[the learned potential PET-MAD, at its own relaxed structure and not DFT's] Ca3 Rh2 Si2 (Pbcm, #57): volume in a learned potential, at its own relaxed structure = 20.89 Å³ per atom, formation energy in a learned potential, at its own relaxed structures = -0.800 eV per atom, energy above rivals in a learned potential, at its own relaxed structures = -7 meV per atom
[the learned potential PET-MAD, at its own relaxed structure and not DFT's] Bi2 Te7 Zn4 (P3m1, #156): volume in a learned potential, at its own relaxed structure = 31.32 Å³ per atom, formation energy in a learned potential, at its own relaxed structures = -0.448 eV per atom, energy above rivals in a learned potential, at its own relaxed structures = 29 meV per atom